First-principles data

NiHfTe2 (P3m1) by r²SCAN => ΔE$_{f}$ -0.82 eV atom⁻¹
Ba2 Bi3 (Pmmm, No. 47) by PBE => ΔE$_{f}$ -0.72 eV atom⁻¹
Cd1 Ce1 (P4/mmm, No. 123) by r²SCAN => ΔE$_{f}$ -0.26 eV atom⁻¹
A15 V$_{3}$Pt by PBEsol => ΔE$_{f}$ -0.45 eV atom⁻¹
TiRhAl2 (P4/mmm) by r²SCAN => ΔE$_{f}$ -0.69 eV atom⁻¹
Bi1 O2 (I4$_{1}$/a, No. 88) by r²SCAN+D4 => ΔE$_{f}$ -1.09 eV atom⁻¹
Mo1 Se2 (P2$_{1}$/m, No. 11), 2D form, 1-layer-thick film by r²SCAN+rVV10 (remark: doubtful: it includes the strain energy of another functional's geometry) => ΔE$_{f}$ -0.57 eV atom⁻¹
wurtzite CdSe (P63mc) by PBE+D3 => ΔE$_{f}$ -0.62 eV atom⁻¹; vs experiment: formation enthalpy = -136 kJ/mol
Nb6 O26 Si4 Sr3 (Pmn2$_{1}$, No. 31) by r²SCAN => ΔE$_{f}$ -3.08 eV atom⁻¹
B4 Fe7 V1 (Cmm2, No. 35) by revPBE (remark: doubtful: it includes the strain energy of another functional's geometry) => ΔE$_{f}$ -0.28 eV atom⁻¹
HgC$_{2}$H$_{6}$ (P2$_{1}$/c, No. 14) by r²SCAN+D4 => ΔE$_{f}$ -0.04 eV atom⁻¹
CsBe3SeI5 (P21) by r²SCAN+rVV10 => ΔE$_{f}$ -0.92 eV atom⁻¹
CeZrO2S2 (R3m), sheet, 1 layer by MACE-MPA-0+D3(BJ) (machine-learned potential) => ΔE$_{f}$ -2.59 eV atom⁻¹
PbNb2O6 (P-31m) by r²SCAN (remark: doubtful: it includes the strain energy of another functional's geometry) => ΔE$_{f}$ -2.49 eV atom⁻¹
Al1 Lu3 S6 (R3, No. 146) by PBEsol => ΔE$_{f}$ -1.76 eV atom⁻¹
Ba3 Cd2 Li2 S6 (P$\bar{3}$m1, No. 164) by r²SCAN+rVV10 => ΔE$_{f}$ -1.62 eV atom⁻¹
K1 O3 V1 (Pbcm, No. 57) by r²SCAN => ΔE$_{f}$ -2.56 eV atom⁻¹; vs experiment: formation enthalpy = -2.425 eV/atom (orthorhombic)
KBiS2 (P4122) by r²SCAN+rVV10 => ΔE$_{f}$ -0.89 eV atom⁻¹
Cl1 F6 O2 Sb1 (Cmm2, No. 35) by r²SCAN+rVV10 => ΔE$_{f}$ -1.66 eV atom⁻¹
Ag1 H3 Pd2 (Immm, No. 71) by r²SCAN => ΔE$_{f}$ -0.01 eV atom⁻¹
TiGePo (P4/nmm) by r²SCAN => ΔE$_{f}$ -0.47 eV atom⁻¹
ZrIrSn (P-62m) by PBE => ΔE$_{f}$ -0.72 eV atom⁻¹
Gd3 Mg1 (I4/mmm, No. 139) by r²SCAN => ΔE$_{f}$ -0.02 eV atom⁻¹
Nb1 O6 Rb1 W1 (P2, No. 3) by r²SCAN => ΔE$_{f}$ -2.59 eV atom⁻¹